monoclinic AlAgSeTe [Cc, monoclinic] was studied in PET-OMat-S (machine-learned potential), where its unit cell volume (16 atoms) equals 452.0 Å³.
Within revTPSS, α-germanium(II) sulfide is found to have a unit cell volume (8 atoms) of 161.9 Å³.
Within LAK, monoclinic WMoV4O16 [C2, monoclinic] is found to have a unit cell volume of 581.4 Å³ and a number of atoms in the cell of 44.
HgCu4 [I4/m] was studied in PET-OMAD-S (machine-learned potential), where its unit cell volume equals 130.5 Å³, its number of atoms in the cell equals 10 and its volume per atom equals 13.05 Å³.